Calculated properties

According to r2SCAN+rVV10, tetragonal FePt (001) on a β-ThCl₄ (001) substrate (remark: this method failed a lab check: work of separation) has a W_sep of 0.85 J/m².
At the r2SCAN level, the (11-20) surface of YHfN2 [R-3m] (6.5 Å film) shows a WF of 3.13 eV.
According to r2SCAN, Ba₂CuS₃ [Immm] has a bulk modulus B of 50 GPa.
According to r2SCAN+rVV10, amorphous In70Ge24Zr6 oxide (remark: a learned potential made the glass; this method failed its lab check; its conductivities tend to be low) has a κAF at 600 K of 0.827 W/m-K.
At the MACE-MPA-0 (machine-learned potential) level, RbMgCuSe₂ [Cmme] (remark: without LO-TO splitting) shows a top zone-centre optical mode of 293 cm^-1.
At the r2SCAN level, TaMo3 [P4/mmm] shows a net magnetic moment μ of 0.00 μB per atom.
At the r2SCAN with HSE06 band edges level, a C_P center in Na₃BP₂ [P2₁/c] (crystallographic site 4e, x/a = 0.45, y/b = 0.06, z/c = 0.73) (remark: further charges may be stable) shows an acceptor ionization energy (-/0) of 1.14 eV and an Ec − ε(-/0) of 1.47 eV.
According to HSE06, Ca2HgBr6 [C2/m] has a calculated smallest direct band-gap energy Eg,dir of 3.27 eV, a calculated SOC-corrected band gap of 2.96 eV and a calculated spin-orbit-corrected direct band-gap energy of 3.17 eV.
According to r2SCAN+rVV10, K₂Sb₄S₇ [C2/c] has a conduction-band effective mass along a of 0.35 m_0, a me*[010] of 0.80 m_0 and an electron effective mass perpendicular to the ab plane of 17 m_0.
According to PET-OMat-S (machine-learned potential), Zn₂Pb₃S₃Se₂ [R3̄m] has an elastic stiffness coefficient c11 of 58.05 GPa, an elastic stiffness coefficient c12 of 63.81 GPa, an elastic stiffness coefficient c13 of 43.91 GPa, an elastic stiffness coefficient c33 of 94.37 GPa and an elastic stiffness coefficient c44 of 17.95 GPa.
At the r2SCAN level, VPt₈ [I4/mmm] shows a V magnetic moment of 0.58 μB.
According to r2SCAN+rVV10, Mg(H₂SO₄)₂(HSO₄)₂ [P2₁/c] has a Mg-projected mean phonon frequency of 309 cm^-1, a H-projected mean phonon frequency of 1581 cm^-1, a S-projected mean phonon frequency of 683 cm^-1 and an O-projected mean phonon frequency of 520 cm^-1.